Sn2Y6SbTe3 in C2/m / r2SCAN+rVV10 / volume of the unit cell (Z = 2) 712.3 Å³
W2SeTe3 in P3m1 / DFT (LDA) / cell volume V 136.1 Å³ / number of formula units Z 1
MgSi5C5 in P3m1 / DFT-r2SCAN / cell volume V (Z = 1) 118.4 Å³ / volume per atom 10.76 Å³
Ni8La in R-3m / DFT-r2SCAN / cell volume V (hexagonal axes) 705.8 Å³ / number of formula units Z 6
CaSrBa2O4 in P4/mmm / rigid-ion Morse (force field) / conventional cell volume 146.2 Å³ / number of atoms in the cell 8
Zn3Pd2 in R-3m / vdW-DF-C09 / unit-cell volume (hexagonal axes) 205.9 Å³ / number of atoms in the cell 15 / volume per atom 13.72 Å³
InNa in Fd-3m / MACE-MPA-0 (machine-learned potential) / volume of the conventional unit cell (16 atoms) 413.6 Å³ / volume per atom 25.85 Å³
Hf3Sc2N4 in P-3m1 / r2SCAN+rVV10 / cell volume V 114.1 Å³ / number of atoms in the cell 9
Hg26O25(O3) in C2 / DFT-HSE06 / volume of the unit cell 1993 Å³ / number of atoms in the cell 108 / volume per atom 18.45 Å³
titania in I4/m / SevenNet-0 (machine-learned potential) / volume of the unit cell (24 atoms) 292.3 Å³
Co2CaSiSb in Fmm2 / DFT-PBEsol / unit cell volume 333.7 Å³ / number of formula units Z 4
Ru2TaTi in P4/mmm / DFT-r2SCAN / unit cell volume (Z = 1) 60.33 Å³
PtLi3Ge2 in I41/amd / DFT-PBEsol / unit-cell volume (Z = 4) 333.8 Å³
IrNTe in P21/c / mBEEF / volume of the conventional unit cell 182.2 Å³ / number of atoms in the cell 12
GaIn3Se2TeS in P31m / PBE+D3(BJ) / unit cell volume 701.4 Å³ / number of formula units Z 3
AgCaTeF in P4/nmm / DFT-HSE06 / unit cell volume 168.2 Å³ / number of atoms in the cell 8 / volume per atom 21.03 Å³
Mn6V4TiHf in I4/mmm / DFT-r2SCAN (remark: doubtful) / cell volume 349.7 Å³ / number of atoms in the cell 24
SnZrS4 in P2/m / PET-MAD-S 1.6+D3(BJ) (machine-learned potential) / volume of the conventional unit cell 138.0 Å³ / number of atoms in the cell 6
CsK3Ag2SbBi in Pm / DFT-PBE / unit cell volume (Z = 1) 306.8 Å³
Ge2Sb2Se5 in P-3m1 / HSE06+D3 / cell volume 212.2 Å³ / number of atoms in the cell 9
LiEuO2 in Pnma / DFT-PBEsol / cell volume V 205.6 Å³ / number of atoms in the cell 16 / volume per atom 12.85 Å³
KCdI3 in Pm-3m / CHGNet 0.3.0 (machine-learned potential) / cell volume (5 atoms) 216.2 Å³ / volume per atom 43.25 Å³
SiSF8 in R3 / r2SCAN+rVV10 / volume of the unit cell (hexagonal axes, Z = 3) 424.8 Å³
Nb3SeCl7 in P3m1 / r2SCAN+rVV10 / conventional cell volume (Z = 1) 251.9 Å³